| Compound | measured | Theory | Remark | Valence offset (film less substrate) [eV] | Conduction offset (film less substrate) [eV] |
|---|---|---|---|---|---|
| tetragonal LuPO4 (100) deposited on rhombohedral KHoS2 (0001) | - | r2SCAN+rVV10 with HSE06 band edges | 4f levels left out | -6.12 | -1.01 |
| cubic GaAs (110) deposited on cubic Ge (110), lattice match 2 | the interface of Ge with GaAs: valence band offset = 0.49 eV (in size, average over several faces, amorphous and crystalline Ge, photoemission), conduction band offset = 0.27 eV (in size) | r2SCAN+rVV10 with HSE06 band edges | this method missed its lab check | -0.60 | 0.03 |
| cubic C (110) deposited on cubic TiNiSn (110) | - | r2SCAN+rVV10 with HSE06 band edges | - | -0.01 | 4.70 |
| Pm-3m CsPbCl3(100) on F-43m ZnSe(100), fit 2 | - | r2SCAN+rVV10 with HSE06 band edges | - | 0.129 | -0.660 |